First-principles data

crystal  symmetry  theory  remark  result
SmSbO4 (samarium orthoantimonate)  P21/c, no. 14  r²SCAN  4f moments left out  total magnetic moment 0.00 μB/formula unit
AgBi3Te3S2  P21/m, no. 11  GGA-PBE  -  magnetic moment 0.00 μB/formula unit
GdCu8As2P3  Pmmn  PBE+U  another spin order may be lower  total magnetic moment 7.04 μB per formula unit
Rh12Pt2As7  R-3, no. 148  r²SCAN  -  magnetic moment per formula unit 0.00 μB
RhTi4N3  P63/mmc, no. 194  r²SCAN  -  net magnetic moment 0.00 μB/formula unit
ScMgSbTe  P63mc  r2SCAN+rVV10  -  total magnetic moment 0.00 μB/formula unit
Li8NpO6  R-3, no. 148  r²SCAN  -  magnetic moment 3.0 μB/formula unit
NbFeSn  F-43m, no. 216  r²SCAN  -  total spin moment per formula unit 1.00 μB
Ru2SiO4  Fd-3m, no. 227  r2SCANh  -  magnetic moment 0.00 μB/formula unit
CuVMoO6  P-1, no. 2  r2SCAN+U+rVV10  -  total spin moment per formula unit 0.00 μB
wurtzite zinc telluride  -  HSEsol  -  net magnetic moment 0.00 μB per formula unit
Sc3Pt4Al  P63/mmc, no. 194  GGA-PBE  -  net moment 0.00 μB/formula unit
LiZn3GaS5  P1  r2SCAN+rVV10  -  total magnetic moment 0.00 μB/formula unit
Ag3HfBr8  C222  r2SCAN+rVV10  -  total magnetic moment per formula unit 0.33 μB
double perovskite Sr2InSbO6  -  r²SCAN  -  total magnetic moment 0.00 μB per formula unit
TiPd2Zn3  P4mm, no. 99  LDA (VWN)  -  total magnetic moment per formula unit 0.46 μB